Calculated properties

When CsIn2TiI6 [Cm] is calculated with r²SCAN+U+rVV10, the abs(m_spin) on Ti (SOC) is 0.95 μB.